1. Mg$_2$Ag$_7$ (No. 63): r²SCAN unscreened intraband plasma energy 7.56 eV, minimum principal-axis bare plasma energy ħω_p,min 7.31 eV, lowest plasmon energy 7.20 eV, plasmonic quality factor −ε$_1$/ε$_2$ at 633 nm 4.4, solar absorptivity of the opaque material 12 %, visible transmittance T$_{vis}$ at a film thickness of 10 nm 46 %
2. Co$_3$H (No. 194): r²SCAN largest atom-resolved magnetic moment 2.00 μ_B, spontaneous magnetization 1.74 T, magnitude of the spin polarisation of the Fermi-level density of states 59 %, energy of the lowest non-ferromagnetic order relative to the ferromagnetic state 147 meV per magnetic atom
3. Ba$_2$BiScO$_6$(110) surface (No. 225), half a layer of O termination above Ba$_2$BiScO$_2$: r²SCAN height of occupied surface states above the valence-band maximum (VBM) 0.38 eV, energy of the lowest unoccupied surface state below the CBM 0.54 eV, isotropic surface stress f (tensile positive) 0.0 N/m
4. K$_2$CrH$_2$F$_8$ (No. 14): r2SCAN+U one-dimensional rms displacement of K atoms at 0 K 0.064 Å, one-dimensional rms displacement of Cr atoms at 0 K 0.046 Å, one-dimensional rms displacement of H atoms at 0 K 0.135 Å, one-dimensional rms displacement of F atoms at 0 K 0.075 Å
5. MgNi9Sb2 (P4/mmm), neutral Sb vacancy, 48-atom cell: r²SCAN DOS within ~0.4 eV of E$_F$ 0.718 states/eV per atom, spin polarisation near the Fermi level -27.91 %, net μ$_{spin}$ per cell 6.643 μ_B, maximum atom-resolved spin moment 0.573 μ_B
6. Cu$_3$VTe$_2$S$_2$ (No. 35): r²SCAN mean force-constant self-term for Cu 88 N/m, mean force-constant self-term for V 294 N/m, mean force-constant self-term for Te 141 N/m, mean force-constant self-term for S 164 N/m
7. Y4AlAt5 (C2/m): r2SCAN+rVV10 Y 4d PDOS per atom integrated over occupied states 2.1, occupied Y 4d band center relative to the Fermi level -2.43 eV, Al 3p PDOS per atom integrated over occupied states 2.6, occupied Al 3p band center relative to the Fermi level -1.33 eV, At 6p PDOS per atom integrated over occupied states 5.2, occupied At 6p band center relative to the Fermi level -4.44 eV
8. BaPd(PO$_4$)$_2$ (No. 12), native barium interstitial: HSE06 (remark: further charges may be stable) (2+/1+) charge transition level above the VBM 1.34 eV, (2+/1+) charge transition level below the CBM 1.26 eV, (1+/0) charge transition level above the VBM 2.04 eV, (1+/0) charge transition level below the CBM 0.56 eV
9. film of P6$_3$22 Ni$_3$N(10$\bar{1}$1) on Fm$\bar{3}$m PbS(110): r2SCAN+rVV10 with HSE06 band edges (remark: this method failed a lab check: a barrier's change between two metals on one substrate) hole Schottky barrier 0.478 eV
10. Pb$_2$MnPaS$_5$ (No. 36): r²SCAN E$_{hull}$ 40 meV atom⁻¹, cohesive energy E$_c$ 4.48 eV atom⁻¹, mass density 6.35 g/cc, formation energy per atom including spin-orbit coupling -1.094 eV atom⁻¹
11. BaFe(CO$_3$)$_2$ (No. 2): r2SCAN+U stiffness coefficient c$_{24}$ -12.7 GPa, stiffness coefficient c$_{25}$ -7.4 GPa, stiffness coefficient c$_{26}$ 9.5 GPa, stiffness coefficient c$_{34}$ 2.2 GPa, stiffness coefficient c$_{35}$ -1.4 GPa, stiffness coefficient c$_{36}$ 2.5 GPa
12. La$_2$(C$_3$H$_2$O$_6$)$_3$·6H$_2$O (No. 155): r2SCAN+rVV10 effective electron mass in the c direction 39 m0
13. HfMoC (No. 157): WC DOS within ~0.2 eV of E$_F$ 0.595 states/eV per atom
14. MnAl$_5$F$_{18}$ (No. 2): r2SCAN0 ΔE$_f$ -3.80 eV atom⁻¹
15. CsCaLaBr$_6$ (No. 149): WC (remark: doubtful: it includes the strain energy of another functional's geometry) ΔE$_f$ -2.12 eV atom⁻¹
16. Ti2NiIr2AuAl2 (P-4m2): r²SCAN total magnetic moment per atom 0.12 Bohr magnetons per atom
17. MoCrFe$_4$ (No. 216): r²SCAN average Bader volume per Mo atom 16.4 Å^3, average Bader volume per Cr atom 11.9 Å^3, average Bader volume per Fe atom 12.1 Å^3
18. TeO$_3$ (No. 5): r²SCAN total magnetic moment per atom 0.00 Bohr magnetons per atom
19. ZnTe (No. 181), +4.5% [0001]/[1$\bar{1}$00] shear strain: HSE06 lowest ω$_{opt}$(Γ) (< 0 if imaginary) 50.35 1/cm
20. Sr5Ge2Sb (I4/mcm): r²SCAN stiffness coefficient c$_{11}$ 74.5 GPa, stiffness coefficient c$_{12}$ 17.0 GPa, stiffness coefficient c$_{13}$ 20.1 GPa, stiffness coefficient c$_{33}$ 51.6 GPa, stiffness coefficient c$_{44}$ 28.0 GPa, stiffness coefficient c$_{66}$ 29.5 GPa
21. BaGa$_2$O$_4$(10$\bar{1}$0) surface (No. 182), Ba$_2$O$_2$ termination above Ga$_2$O$_3$, from the bulk band edges: r²SCAN valence band maximum below the vacuum level 5.44 eV
22. Y$_3$IrGe$_3$ (No. 12): HSE06 calculated VBM–CBM gap 0.00 eV
23. NaPb2GaI6 (R3): r2SCAN+rVV10 I 5p PDOS per atom integrated over occupied states 5.3, barycentre of the filled part of the I 5p band referenced to the valence band edge E$_v$ -2.06 eV
24. CaZnOS (No. 186), +0.75% strain applied along the [11$\bar{2}$0] axis: MACE-MPA-0 (machine-learned potential) energy relative to the unstrained structure 0.286 meV atom⁻¹, uniaxial stress (tension positive) 0.681 GPa